DFT results

Calculations on Au2BaSiSn [P4/nmm, #129] with DFT (r2SCAN) yield a volume-specific absorption cross-section σ_abs/V of a small sphere in H₂O (400–700 nm) of 19 μm²/μm³ and a volume-specific absorption cross-section σ_abs/V of a small sphere in H₂O (700–1350 nm) of 8.0 μm²/μm³.
With DFT (r2SCAN), we obtain for GaGe3Pt4Y2 [P-4m2, #115] a volume-specific absorption cross-section σ_abs/V of a small sphere in H₂O (400–700 nm) of 22 μm²/μm³ and a volume-specific absorption cross-section σ_abs/V of a small sphere in H₂O (700–1350 nm) of 6.9 μm²/μm³.
With DFT (r2SCAN), we obtain for Pd8GeP2 [C2/m] a volume-specific absorption cross-section σ_abs/V of a small sphere in H₂O (400–700 nm) of 18 μm²/μm³ and a volume-specific absorption cross-section σ_abs/V of a small sphere in H₂O (700–1350 nm) of 5.8 μm²/μm³.
Calculations on Hf4N3P [P63/mmc, #194] with DFT (r2SCAN) yield a volume-specific absorption cross-section σ_abs/V of a small sphere in H₂O (400–700 nm) of 25 μm²/μm³ and a volume-specific absorption cross-section σ_abs/V of a small sphere in H₂O (700–1350 nm) of 3.0 μm²/μm³.
With DFT (r2SCAN), we obtain for Al2Ga2Zn5 [Imma, #74] a volume-specific absorption cross-section σ_abs/V of a small sphere in H₂O (400–700 nm) of 4.1 μm²/μm³ and a volume-specific absorption cross-section σ_abs/V of a small sphere in H₂O (700–1350 nm) of 1.4 μm²/μm³.
Calculations on Au2BaSn2 [I4/mmm, #139] with DFT (r2SCAN) yield a volume-specific absorption cross-section σ_abs/V of a small sphere in H₂O (400–700 nm) of 16 μm²/μm³ and a volume-specific absorption cross-section σ_abs/V of a small sphere in H₂O (700–1350 nm) of 8.4 μm²/μm³.
Calculations on RhPtAuIn [F-43m] with DFT (r2SCAN) yield a volume-specific absorption cross-section σ_abs/V of a small sphere in H₂O (400–700 nm) of 17 μm²/μm³ and a volume-specific absorption cross-section σ_abs/V of a small sphere in H₂O (700–1350 nm) of 5.4 μm²/μm³.
Calculations on AlHf2V [P4/mmm, #123] with DFT (r2SCAN) yield a volume-specific absorption cross-section σ_abs/V of a small sphere in H₂O (400–700 nm) of 9.4 μm²/μm³ and a volume-specific absorption cross-section σ_abs/V of a small sphere in H₂O (700–1350 nm) of 4.3 μm²/μm³.
With DFT (r2SCAN), we obtain for BaIn2LaSn2 [P-3m1, #164] a volume-specific absorption cross-section σ_abs/V of a small sphere in H₂O (400–700 nm) of 12 μm²/μm³ and a volume-specific absorption cross-section σ_abs/V of a small sphere in H₂O (700–1350 nm) of 4.5 μm²/μm³.
With DFT (r2SCAN), we obtain for Au8Pd3 [C2/m, #12] a volume-specific absorption cross-section σ_abs/V of a small sphere in H₂O (400–700 nm) of 21 μm²/μm³ and a volume-specific absorption cross-section σ_abs/V of a small sphere in H₂O (700–1350 nm) of 5.4 μm²/μm³.
With DFT (r2SCAN), we obtain for AgAu2Mg2 [P4/mbm, #127] a volume-specific absorption cross-section σ_abs/V of a small sphere in H₂O (400–700 nm) of 16 μm²/μm³ and a volume-specific absorption cross-section σ_abs/V of a small sphere in H₂O (700–1350 nm) of 1.9 μm²/μm³.
With DFT (r2SCAN), we obtain for Fe3TiV2 [P4/mmm, #123] a volume-specific absorption cross-section σ_abs/V of a small sphere in H₂O (400–700 nm) of 11 μm²/μm³ and a volume-specific absorption cross-section σ_abs/V of a small sphere in H₂O (700–1350 nm) of 5.7 μm²/μm³.
With DFT (r2SCAN), we obtain for GeMnRu2 [P4/mmm, #123] a volume-specific absorption cross-section σ_abs/V of a small sphere in H₂O (400–700 nm) of 9.7 μm²/μm³ and a volume-specific absorption cross-section σ_abs/V of a small sphere in H₂O (700–1350 nm) of 4.2 μm²/μm³.
With DFT (r2SCAN), we obtain for AgMg2Rh [Fm-3m, #225] a volume-specific absorption cross-section σ_abs/V of a small sphere in H₂O (400–700 nm) of 25 μm²/μm³ and a volume-specific absorption cross-section σ_abs/V of a small sphere in H₂O (700–1350 nm) of 4.9 μm²/μm³.
With DFT (r2SCAN), we obtain for AuC2PTi4 [P-6m2, #187] a volume-specific absorption cross-section σ_abs/V of a small sphere in H₂O (400–700 nm) of 14 μm²/μm³ and a volume-specific absorption cross-section σ_abs/V of a small sphere in H₂O (700–1350 nm) of 6.1 μm²/μm³.
With r2SCAN+rVV10, we obtain for Pb2SbAt [R-3m] a volume-specific absorption cross-section σ_abs/V of a small sphere in H₂O (400–700 nm) of 7.3 μm²/μm³ and a volume-specific absorption cross-section σ_abs/V of a small sphere in H₂O (700–1350 nm) of 1.3 μm²/μm³.
Calculations on CaGa4Ir2Rh [R-3m, #166] with DFT (r2SCAN) yield a volume-specific absorption cross-section σ_abs/V of a small sphere in H₂O (400–700 nm) of 16 μm²/μm³ and a volume-specific absorption cross-section σ_abs/V of a small sphere in H₂O (700–1350 nm) of 5.0 μm²/μm³.
Calculations on Cu2PdSr2 [C2/m, #12] with DFT (r2SCAN) yield a volume-specific absorption cross-section σ_abs/V of a small sphere in H₂O (400–700 nm) of 27 μm²/μm³ and a volume-specific absorption cross-section σ_abs/V of a small sphere in H₂O (700–1350 nm) of 8.5 μm²/μm³.
Calculations on LaPtCuSi2 [I-4m2] with DFT (r2SCAN) yield a volume-specific absorption cross-section σ_abs/V of a small sphere in H₂O (400–700 nm) of 19 μm²/μm³ and a volume-specific absorption cross-section σ_abs/V of a small sphere in H₂O (700–1350 nm) of 7.9 μm²/μm³.
With DFT (r2SCAN), we obtain for Ba2BiPd6 [C2/m, #12] a volume-specific absorption cross-section σ_abs/V of a small sphere in H₂O (400–700 nm) of 21 μm²/μm³ and a volume-specific absorption cross-section σ_abs/V of a small sphere in H₂O (700–1350 nm) of 7.1 μm²/μm³.
With DFT (r2SCAN), we obtain for Al2Au4Cu [R-3m, #166] a volume-specific absorption cross-section σ_abs/V of a small sphere in H₂O (400–700 nm) of 18 μm²/μm³ and a volume-specific absorption cross-section σ_abs/V of a small sphere in H₂O (700–1350 nm) of 1.6 μm²/μm³.
Calculations on Zr2Se3 [P-31c] with DFT (r2SCAN) yield a volume-specific absorption cross-section σ_abs/V of a small sphere in H₂O (400–700 nm) of 15 μm²/μm³ and a volume-specific absorption cross-section σ_abs/V of a small sphere in H₂O (700–1350 nm) of 11 μm²/μm³.
With DFT (r2SCAN), we obtain for Zr4InC2Se [P-6m2] a volume-specific absorption cross-section σ_abs/V of a small sphere in H₂O (400–700 nm) of 17 μm²/μm³ and a volume-specific absorption cross-section σ_abs/V of a small sphere in H₂O (700–1350 nm) of 5.8 μm²/μm³.
With DFT (r2SCAN), we obtain for CeSmN2 [R-3m] a volume-specific absorption cross-section σ_abs/V of a small sphere in H₂O (400–700 nm) of 14 μm²/μm³ and a volume-specific absorption cross-section σ_abs/V of a small sphere in H₂O (700–1350 nm) of 13 μm²/μm³.
Calculations on GaInLa [Imma, #74] with DFT (r2SCAN) yield a volume-specific absorption cross-section σ_abs/V of a small sphere in H₂O (400–700 nm) of 15 μm²/μm³ and a volume-specific absorption cross-section σ_abs/V of a small sphere in H₂O (700–1350 nm) of 5.3 μm²/μm³.
With DFT (r2SCAN), we obtain for BaCuGaNi [R3m, #160] a volume-specific absorption cross-section σ_abs/V of a small sphere in H₂O (400–700 nm) of 29 μm²/μm³ and a volume-specific absorption cross-section σ_abs/V of a small sphere in H₂O (700–1350 nm) of 6.7 μm²/μm³.
Calculations on In5IrPr [P4/mmm, #123] with DFT (r2SCAN) yield a volume-specific absorption cross-section σ_abs/V of a small sphere in H₂O (400–700 nm) of 14 μm²/μm³ and a volume-specific absorption cross-section σ_abs/V of a small sphere in H₂O (700–1350 nm) of 5.6 μm²/μm³.
With DFT (r2SCAN), we obtain for LaY2Cu2Ga2 [R-3m] a volume-specific absorption cross-section σ_abs/V of a small sphere in H₂O (400–700 nm) of 18 μm²/μm³ and a volume-specific absorption cross-section σ_abs/V of a small sphere in H₂O (700–1350 nm) of 5.1 μm²/μm³.
Calculations on AsLaPd2Sb [P4/nmm, #129] with DFT (r2SCAN) yield a volume-specific absorption cross-section σ_abs/V of a small sphere in H₂O (400–700 nm) of 18 μm²/μm³ and a volume-specific absorption cross-section σ_abs/V of a small sphere in H₂O (700–1350 nm) of 8.1 μm²/μm³.
Calculations on ScMgIr4 [F-43m] with DFT (r2SCAN) yield a volume-specific absorption cross-section σ_abs/V of a small sphere in H₂O (400–700 nm) of 9.6 μm²/μm³ and a volume-specific absorption cross-section σ_abs/V of a small sphere in H₂O (700–1350 nm) of 3.1 μm²/μm³.
Calculations on CoCuGeNi [F-43m, #216] with DFT (r2SCAN) yield a volume-specific absorption cross-section σ_abs/V of a small sphere in H₂O (400–700 nm) of 21 μm²/μm³ and a volume-specific absorption cross-section σ_abs/V of a small sphere in H₂O (700–1350 nm) of 5.1 μm²/μm³.
With DFT (r2SCAN), we obtain for CaMnPdAs2 [I-4m2] a volume-specific absorption cross-section σ_abs/V of a small sphere in H₂O (400–700 nm) of 16 μm²/μm³ and a volume-specific absorption cross-section σ_abs/V of a small sphere in H₂O (700–1350 nm) of 7.1 μm²/μm³.